Simulation summary

Q: What does r2SCAN give for Nb2Ta2Ti3 (space group C2/m)?
A: The position of the reflectivity dip is 540 nm and the R_min at the reflectivity dip is 46 %.

Task: estimate the r2SCAN result for Pd9Sc2Ca (space group R-3m).
Answer: position of the reflectivity dip 460 nm and R_min at the reflectivity dip 53 %

Q: What does r2SCAN give for PtInTeO6 (space group P42nm)?
A: The position of the reflectivity dip is 700 nm and the R_min at the reflectivity dip is 14 %.

Q: What does r2SCAN give for T-50 boron?
A: The position of the reflectivity dip is 520 nm and the R_min at the reflectivity dip is 16 %.